LDA predicts that HfTe (I41md) has a conventional cell volume (8 atoms) of 178.8 Å³. r²SCAN gives HoPt5Si (P4/mmm) a conventional cell volume of 114.2 Å³ and a number of formula units Z of 1. rev-vdW-DF2 gives Mo2PtSe6 (C2/m) a conventional cell volume (18 atoms) of 388.7 Å³. PET-OMAD-S (machine-learned potential) predicts that ZrNbVN3 (Cm) has a conventional cell volume (Z = 2) of 124.9 Å³. PET-OMAD-S (machine-learned potential) predicts that PtCuSb2 (#164) has a conventional cell volume (Z = 1) of 79.60 Å³. r2SCAN+rVV10 gives InSiS3 (#12) a conventional cell volume (20 atoms) of 437.8 Å³ and a volume per atom of 21.89 Å³. PBEsol predicts that BaTe (#221) has a conventional cell volume (2 atoms) of 72.68 Å³. PBE gives W7Nb (#12) a conventional cell volume of 260.9 Å³, a number of atoms in the cell of 16 and a volume per atom of 16.31 Å³. r²SCAN predicts that ZrNbV2Ge2 (#99) has a conventional cell volume (6 atoms) of 96.29 Å³. LDA gives BeCdHgS3 (#156) a conventional cell volume of 123.4 Å³, a number of formula units Z of 1 and a volume per atom of 20.56 Å³. r2SCAN+SOC gives ZrTaW4 (#186) a conventional cell volume of 215.0 Å³, a number of atoms in the cell of 12 and a volume per atom of 17.92 Å³. r²SCAN predicts that NbRh4In3 (#139) has a conventional cell volume of 261.3 Å³, a number of formula units Z of 2 and a volume per atom of 16.33 Å³. PBEsol predicts that layered perovskite Sr2TiO4 has a conventional cell volume of 188.1 Å³ and a number of formula units Z of 2. HSE03 gives In2Ga2N3As (P3m1) a conventional cell volume (Z = 1) of 128.5 Å³ and a volume per atom of 16.06 Å³. HSEsol gives Sc4OsBrCl3 (P-1) a conventional cell volume (Z = 2) of 394.2 Å³. HSE06 gives UPTe (#129) (remark: doubtful: it relaxed to a cell whose proportions differ from the given one's by over 8%) a conventional cell volume (Z = 2) of 145.2 Å³ and a volume per atom of 24.20 Å³. r2SCAN+rVV10 gives Rb3HPo (#221) a conventional cell volume (Z = 1) of 177.8 Å³. r2SCAN+U gives BaCu(AsO4)F (P212121) a conventional cell volume of 443.2 Å³ and a number of atoms in the cell of 32. LDA gives Ba2OS (#166) a conventional cell volume (hexagonal axes, 12 atoms) of 302.1 Å³ and a volume per atom of 25.18 Å³. r²SCAN gives LiZn2 (#141) a conventional cell volume of 331.4 Å³ and a number of formula units Z of 8. HSE06 gives Ag2MgGeTe4 (#7) a conventional cell volume of 514.1 Å³, a number of atoms in the cell of 16 and a volume per atom of 32.13 Å³. MACE-MPA-0 (machine-learned potential) gives CuMnSb (#129) a conventional cell volume (Z = 2) of 105.0 Å³. PBEsol predicts that TaNb2Si5Ge (P1) has a conventional cell volume of 131.4 Å³, a number of formula units Z of 1 and a volume per atom of 14.60 Å³. r2SCAN+rVV10 predicts that I4Cl (#1) has a conventional cell volume (10 atoms) of 406.2 Å³ and a volume per atom of 40.62 Å³. PBE+D3(BJ) gives Ti2Sn3S5Se5 (#156) a conventional cell volume of 335.9 Å³ and a number of atoms in the cell of 15. PET-OMat-S (machine-learned potential) gives InCuSn (#216) a conventional cell volume of 263.9 Å³ and a number of formula units Z of 4. PBE predicts that Ni3AgZn4 (#65) has a conventional cell volume (Z = 2) of 209.1 Å³ and a volume per atom of 13.07 Å³. HSE06 predicts that Ca6SnO8 (#225) has a conventional cell volume (Z = 4) of 864.0 Å³. PBE gives VWC2 (P-6m2) a conventional cell volume of 45.99 Å³ and a number of formula units Z of 1. r²SCAN predicts that Ca3Cu3(AsO4)4 (C2) has a conventional cell volume (Z = 2) of 702.5 Å³ and a volume per atom of 13.51 Å³. r²SCAN gives FrLaS2 (P63/mmc) a conventional cell volume (Z = 2) of 269.4 Å³ and a volume per atom of 33.68 Å³. r²SCAN gives BaGaAl (#129) a conventional cell volume (6 atoms) of 167.6 Å³.